Simulation summary

Ti2VPd8 [C2/m] by SevenNet-0 (machine-learned potential) (remark: doubtful: it relaxed to a cell whose proportions differ from the given one's by over 8%) → unit cell volume 335.2 Å³, number of atoms in the cell 22
K2I3Br [C2/m] by DFT (r2SCAN) → unit-cell volume 575.6 Å³, number of formula units Z 2
kesterite Cu2ZnGeS4 [I-4] by BEEF-vdW → volume of the unit cell (Z = 2) 312.6 Å³
AuSbAs [P3m1] by SevenNet-l3i5 (machine-learned potential) → unit cell volume 69.04 Å³, number of formula units Z 1
Al3SbS4Se2 [Cm] by vdW-DF3-opt1 → conventional cell volume 503.9 Å³, number of formula units Z 2
bcc Fe [Im-3m] by DFT (LDA) → cell volume V 21.22 Å³, number of atoms in the cell 2
Na4Ag2I5Cl [C2/m] by SevenNet-l3i5 (machine-learned potential) → volume of the conventional unit cell 765.4 Å³, number of formula units Z 2, volume per atom 31.89 Å³
AlGa3S4I4 [Cm] by HSE06+D3 → conventional cell volume 729.9 Å³, number of formula units Z 2
La3PSe2 [C2/m] by r2SCAN+D4 → unit cell volume 336.2 Å³, number of formula units Z 2
BeGeN2 [Pna2_1] by DFT (r2SCAN) → volume of the unit cell 147.0 Å³, number of formula units Z 4
L12 Pt3Zn [Pm-3m] by PBE+rVV10L → unit cell volume 60.00 Å³, number of formula units Z 1
NiPtSi4 [P4/mmm] by DFT (PBEsol) → cell volume V (Z = 1) 87.15 Å³